Computed values

FePdPt2 (space group P4/mmm) was studied in EAM (force field), where its cell volume (Z = 1) equals 55.45 Å³ and its volume per atom equals 13.86 Å³.
CeSn<sub>2</sub>S<sub>4</sub> (space group Cmcm, No. 63) was studied in r2SCAN, where its unit cell volume equals 684.0 Å³ and its number of formula units Z equals 4.
Within MACE-MPA-0 (machine-learned potential), InGaO<sub>3</sub> II is found to have a unit-cell volume (10 atoms) of 120.1 Å³.
Within r²SCAN+rVV10, Rb2Tl3InBr6 (space group C2/m) is found to have a cell volume of 892.3 Å³, a number of atoms in the cell of 24 and a volume per atom of 37.18 Å³.
Within r2SCAN, LaRhPdGe<sub>2</sub> (space group P4/nmm, No. 129) is found to have a cell volume V (Z = 2) of 190.9 Å³ and a volume per atom of 19.09 Å³.
In<sub>4</sub>AlN<sub>3</sub>As<sub>2</sub> (space group R3m, No. 160) was studied in PBE, where its volume of the conventional unit cell (hexagonal axes) equals 584.8 Å³ and its number of atoms in the cell equals 30.
Within r²SCAN+rVV10, KNaTeO3·3H2O (space group P31c) is found to have a cell volume of 316.2 Å³, a number of atoms in the cell of 30 and a volume per atom of 10.54 Å³.
RbGeH<sub>3</sub> (space group R3m, No. 160) was studied in r2SCAN, where its volume of the unit cell (hexagonal axes) equals 273.8 Å³ and its number of formula units Z equals 3.
Within PBE, CaRh<sub>2</sub>B<sub>2</sub> (space group Fddd, No. 70) is found to have a volume of the conventional unit cell (Z = 8) of 582.8 Å³.
Within PBE, Ge<sub>2</sub>ZrTiO<sub>6</sub> (space group I4mm, No. 107) is found to have a volume of the unit cell of 281.7 Å³, a number of formula units Z of 2 and a volume per atom of 14.09 Å³.
Within PBEsol, BeSe (space group P42/mnm) is found to have a unit cell volume of 141.5 Å³ and a number of formula units Z of 4.
Within r2SCAN, CaZr<sub>6</sub>C<sub>2</sub> (space group P-3m1, No. 164) is found to have a volume of the unit cell of 371.2 Å³ and a number of atoms in the cell of 18.
Ca2Ti2MnO8 (space group C2/m) was studied in PBEsol, where its volume of the conventional unit cell (26 atoms) equals 306.9 Å³.
Within r²SCAN+rVV10, Cd<sub>3</sub>Zn<sub>2</sub>Te<sub>5</sub> (space group I-4m2, No. 119) is found to have a unit cell volume of 638.2 Å³ and a number of formula units Z of 2.
SmSI (space group R-3m) was studied in rev-vdW-DF2, where its unit-cell volume (hexagonal axes) equals 585.5 Å³ and its number of atoms in the cell equals 18.
PbNbO<sub>3</sub> (space group Pm-3m, No. 221) was studied in PBE, where its volume of the unit cell equals 67.71 Å³, its number of formula units Z equals 1 and its volume per atom equals 13.54 Å³.
Co2Cu2Ni3 (space group Cm) was studied in EAM (force field), where its cell volume (Z = 2) equals 156.9 Å³.
Within PBEsol, Pb<sub>2</sub>Si<sub>7</sub>C (space group Cm, No. 8) is found to have a volume of the conventional unit cell of 425.4 Å³ and a number of formula units Z of 2.
Within PET-OMAD-S (machine-learned potential), TiWRuAl (space group F-43m, No. 216) is found to have a unit-cell volume of 236.4 Å³, a number of atoms in the cell of 16 and a volume per atom of 14.77 Å³.
GaPO<sub>4</sub> (space group P2<sub>1</sub>/c, No. 14) was studied in PBE, where its volume of the unit cell (Z = 2) equals 106.2 Å³.
Within PBEsol, orthorhombic CaGeO<sub>3</sub> perovskite is found to have a unit cell volume (20 atoms) of 208.0 Å³.
Within r2SCAN, Li3SbSe4 (space group I-42m) is found to have a unit cell volume of 405.4 Å³ and a number of formula units Z of 2.
Within PET-MAD-S 1.6 (machine-learned potential), SnSi<sub>5</sub>Ge<sub>3</sub>C<sub>3</sub> (space group Pm, No. 6) is found to have a cell volume V of 196.3 Å³ and a number of formula units Z of 1.
Within PBEsol, Al<sub>2</sub>PCl (space group R-3m, No. 166) is found to have a unit cell volume (hexagonal axes) of 226.5 Å³ and a number of atoms in the cell of 12.
Within r²SCAN-L, Nb<sub>5</sub>Cr (space group Cmmm, No. 65) is found to have a cell volume of 204.6 Å³ and a number of formula units Z of 2.
BiSb<sub>5</sub>Se<sub>3</sub>Te<sub>6</sub> (space group Cm, No. 8) was studied in PBE+D3(BJ), where its unit cell volume equals 896.3 Å³ and its number of atoms in the cell equals 30.
Within rev-vdW-DF2, Y<sub>6</sub>ZnGaC<sub>2</sub> (space group Fm-3m, No. 225) is found to have a unit cell volume (Z = 4) of 915.8 Å³.
Cs2KFeF6 (space group Fm-3m) was studied in r²SCAN+U, where its unit-cell volume equals 739.6 Å³ and its number of formula units Z equals 4.
RbGa<sub>7</sub> (space group R-3m, No. 166) was studied in r2SCAN, where its volume of the conventional unit cell (hexagonal axes) equals 1079 Å³ and its number of formula units Z equals 6.
Ga<sub>2</sub>AsSb (space group P2<sub>1</sub>, No. 4) was studied in PBEsol, where its unit cell volume equals 164.2 Å³ and its number of formula units Z equals 2.
Sn<sub>3</sub>Se (space group Pmm2, No. 25) was studied in PBEsol, where its unit cell volume equals 107.7 Å³, its number of atoms in the cell equals 4 and its volume per atom equals 26.93 Å³.
Ag3IrF6 (space group P21/c) was studied in r2SCAN, where its unit cell volume (20 atoms) equals 285.4 Å³ and its volume per atom equals 14.27 Å³.